MoZnO4 (C2221) was studied in r²SCAN, where its unit-cell volume equals 608.2 Å³, its number of atoms in the cell equals 24 and its volume per atom equals 25.34 Å³.
Gd3GaO6 (R3) was studied in PBEsol, where its unit cell volume (hexagonal axes, Z = 3) equals 400.5 Å³.
FeTiZnO4 (P4122) was studied in PBE+U, where its volume of the unit cell equals 320.9 Å³ and its number of formula units Z equals 4.
TaBaO3 (Pm-3m) was studied in PBE, where its volume of the conventional unit cell equals 70.29 Å³, its number of atoms in the cell equals 5 and its volume per atom equals 14.06 Å³.